Calculated properties

* rutile vanadium dioxide [P4₂/mnm]: GGA-PBEsol volume of the conventional unit cell (Z = 2) 57.77 Å³
* triclinic Li₃Co₃Te₂O₁₂ [P1̄]: r2SCAN+rVV10 volume of the conventional unit cell 192.0 Å³, number of atoms in the cell 20
* cubic MgZrPdCu [F4̄3m]: OFR2 volume of the conventional unit cell (16 atoms) 263.3 Å³
* orthorhombic Fe₂PtNi₅ [Cmmm]: GGA-PBEsol volume of the conventional unit cell 180.8 Å³, number of formula units Z 2
* rhombohedral ScHf₂Zn₉ [R3̄m]: r²SCAN volume of the conventional unit cell (hexagonal axes, Z = 3) 569.2 Å³
* monoclinic HfAgSn₂ [C2]: r²SCAN volume of the conventional unit cell (160 atoms) 3395 Å³, volume per atom 21.22 Å³
* ScTi2O5 [Cc]: r2SCAN+U volume of the conventional unit cell (Z = 4) 360.6 Å³
* tetragonal Ta₅NbN₆ [I4/mmm]: HSE volume of the conventional unit cell 301.7 Å³, number of atoms in the cell 24
* tetragonal La₂SnGe₂ [P4/mbm]: r²SCAN volume of the conventional unit cell 266.3 Å³, number of formula units Z 2, volume per atom 26.63 Å³
* monoclinic Li₂N₃ [C2/m]: LDA volume of the conventional unit cell 170.1 Å³, number of atoms in the cell 20
* trigonal RbAg₃O₂ [P3̄m1]: MACE-MPA-0 (machine-learned potential) volume of the conventional unit cell 150.2 Å³, number of atoms in the cell 6, volume per atom 25.04 Å³
* triclinic Pd₃P₂O₈ [P1̄]: MACE-MPA-0 (machine-learned potential) volume of the conventional unit cell (Z = 1) 190.7 Å³, volume per atom 14.67 Å³